Simulation summary

## Ba3Cu3Zn8 [#71]
r2SCAN meta-GGA results
ε2 at 3 eV excluding the intraband (Drude) term: 10
ε2 at 5 eV excluding the intraband (Drude) term: 4.5

## SrPdSn2 [Cmcm]
r2SCAN meta-GGA results
ε2 at 3 eV excluding the intraband (Drude) term: 9.5
ε2 at 5 eV excluding the intraband (Drude) term: 5.9

## RhPt2Ag [#166]
r2SCAN meta-GGA results
ε2 at 0.5 eV excluding the intraband (Drude) term: 140
ε2 at 0.75 eV excluding the intraband (Drude) term: 110
ε2 at 1 eV excluding the intraband (Drude) term: 58
ε2 at 1.25 eV excluding the intraband (Drude) term: 35
ε2 at 1.5 eV excluding the intraband (Drude) term: 25
ε2 at 2 eV excluding the intraband (Drude) term: 20

## Y8Ge3AsTe4 [#166]
r2SCAN+rVV10 results
ε2 at 3 eV excluding the intraband (Drude) term: 8.6
ε2 at 5 eV excluding the intraband (Drude) term: 10

## Y2PtSi3 [P6/mmm]
r2SCAN meta-GGA results
ε2 at 0.5 eV excluding the intraband (Drude) term: 22
ε2 at 0.75 eV excluding the intraband (Drude) term: 12
ε2 at 1 eV excluding the intraband (Drude) term: 13
ε2 at 1.25 eV excluding the intraband (Drude) term: 15
ε2 at 1.5 eV excluding the intraband (Drude) term: 18
ε2 at 2 eV excluding the intraband (Drude) term: 24

## InIr2Te3 [#164]
r2SCAN+rVV10 results
ε2 at 0.5 eV excluding the intraband (Drude) term: 52
ε2 at 0.75 eV excluding the intraband (Drude) term: 46
ε2 at 1 eV excluding the intraband (Drude) term: 32
ε2 at 1.25 eV excluding the intraband (Drude) term: 20
ε2 at 1.5 eV excluding the intraband (Drude) term: 19
ε2 at 2 eV excluding the intraband (Drude) term: 18

## NiGeAs [#31]
r2SCAN meta-GGA results
ε2 at 0.5 eV excluding the intraband (Drude) term: 14
ε2 at 0.75 eV excluding the intraband (Drude) term: 17
ε2 at 1 eV excluding the intraband (Drude) term: 22
ε2 at 1.25 eV excluding the intraband (Drude) term: 25
ε2 at 1.5 eV excluding the intraband (Drude) term: 23
ε2 at 2 eV excluding the intraband (Drude) term: 29

## YIrZn [#189]
r2SCAN meta-GGA results
ε2 at 0.5 eV excluding the intraband (Drude) term: 36
ε2 at 0.75 eV excluding the intraband (Drude) term: 45
ε2 at 1 eV excluding the intraband (Drude) term: 34
ε2 at 1.25 eV excluding the intraband (Drude) term: 41
ε2 at 1.5 eV excluding the intraband (Drude) term: 37
ε2 at 2 eV excluding the intraband (Drude) term: 23

## MgWIr2 [#123]
r2SCAN meta-GGA results
ε2 at 0.5 eV excluding the intraband (Drude) term: 15
ε2 at 0.75 eV excluding the intraband (Drude) term: 17
ε2 at 1 eV excluding the intraband (Drude) term: 15
ε2 at 1.25 eV excluding the intraband (Drude) term: 19
ε2 at 1.5 eV excluding the intraband (Drude) term: 26
ε2 at 2 eV excluding the intraband (Drude) term: 29

## IrPdIn2 [#225]
r2SCAN meta-GGA results
ε2 at 3 eV excluding the intraband (Drude) term: 9.8
ε2 at 5 eV excluding the intraband (Drude) term: 8.7

## Fe12As5 [#155]
r2SCAN meta-GGA results
ε2 at 0.5 eV excluding the intraband (Drude) term: 80
ε2 at 0.75 eV excluding the intraband (Drude) term: 63
ε2 at 1 eV excluding the intraband (Drude) term: 45
ε2 at 1.25 eV excluding the intraband (Drude) term: 39
ε2 at 1.5 eV excluding the intraband (Drude) term: 31
ε2 at 2 eV excluding the intraband (Drude) term: 20

## Ti3GaAl2 [#65]
r2SCAN meta-GGA results
ε2 at 0.5 eV excluding the intraband (Drude) term: 41
ε2 at 0.75 eV excluding the intraband (Drude) term: 29
ε2 at 1 eV excluding the intraband (Drude) term: 20
ε2 at 1.25 eV excluding the intraband (Drude) term: 19
ε2 at 1.5 eV excluding the intraband (Drude) term: 18
ε2 at 2 eV excluding the intraband (Drude) term: 17